Simulation summary

Task: estimate the DFT-r2SCAN result for Nb9Mo2C9 in P-1, triclinic.
Answer: net moment m per formula unit 0.00 μ_B

Q: What does DFT-r2SCAN give for LuSc15Ge16O56 in R-3m, rhombohedral?
A: The net magnetic moment is 0.00 μB/formula unit.

Q: What does DFT-PBEsol give for CsCl-type MnPd (remark: not the ground state)?
A: The total moment μ_tot is 4.36 μB per formula unit.

Q: What does DFT-r2SCAN give for Ba9Sr2Ca in P4/mmm, tetragonal?
A: The magnetic moment is 0.65 μB/formula unit.

Q: What does DFT-r2SCAN give for Co5Ni3Fe2 in Amm2, orthorhombic (remark: another spin order may be lower)?
A: The magnetic moment per formula unit is 16.13 μB.

Task: estimate the r²SCAN+U result for CuCo2O4 in Cm, monoclinic.
Answer: magnetic moment 0.00 μB per formula unit

Q: What does DFT-r2SCAN give for Pr2Ir3Al9 in Cmcm, orthorhombic (remark: 4f moments left out)?
A: The magnetic moment is 0.00 μB/formula unit.

Task: estimate the DFT-r2SCAN result for PbO in Ibam, orthorhombic.
Answer: net moment per formula unit 0.00 μB

Task: estimate the DFT-PBE result for Pt2Pb in Fd-3m.
Answer: total spin moment 0.00 μB/formula unit

Task: estimate the mBEEF result for TaFe4Zn in F-43m, cubic.
Answer: magnetic moment per formula unit 6.72 μB

Q: What does DFT-HSE06 give for HfTa2VO8 in C222, orthorhombic (remark: another spin order may be lower)?
A: The net moment per formula unit is 2.99 μB.

Task: estimate the PBE+D3 result for Pt2B in P6_3/mmc, hexagonal.
Answer: total magnetic moment per formula unit 0.00 μB

Task: estimate the DFT-r2SCAN result for Sr3P2N3 in Cmce, orthorhombic.
Answer: magnetic moment 0.00 μB/formula unit

Q: What does DFT-HSE06 give for Rb4LiBiSe in R3m, rhombohedral?
A: The total spin moment is 0.00 μB per formula unit.

Task: estimate the DFT-PBEsol result for ScTiTc2 in Fm-3m, cubic.
Answer: net moment 0.00 μB/formula unit

Q: What does TM give for Fe3Sn in P63/mmc?
A: The net magnetic moment is 6.80 μB/formula unit.